## ZrCu2 (P6/mmm)
r2SCAN results
formation energy: -0.16 eV/atom

## Be4HgSTe4 (R3m)
HSE06 results
formation energy: -0.43 eV/atom

## BaLi2SiTe4 (I-42m)
r2SCAN results
volume: 31.9 Å³/atom

## BiCaBaI (R-3m)
r2SCAN+rVV10 results
energy above hull: 34 meV/atom
cohesive energy: 3.57 eV/atom
density: 4.97 g/cm³
formation energy with spin-orbit coupling: -1.442 eV/atom

## P-4m2 HgCdTe2(001) [zincblende (100)] on P63/mmc InGaO3(10-12)
r2SCAN+rVV10 with HSE06 band edges results
valence offset (film less substrate): 3.06 eV
conduction offset (film less substrate): 0.198 eV

## Ga3IrTi2 (R-3m), on the lattice of Hf2IrGa3
PBEsol results
theoretical band gap: 0.00 eV

## CH3NdO7S (P41)
r2SCAN+rVV10 results
remark: 4f levels left out
energy above hull: 34 meV/atom
density: 3.68 g/cm³

## Co2Ni3 (Cmmm)
PBEsol+DMFT results
largest lasting moment of a d shell in the paramagnet: 0.960 μB
largest instantaneous moment of a d shell: 1.656 μB
mass enhancement of the quasiparticles: 2.387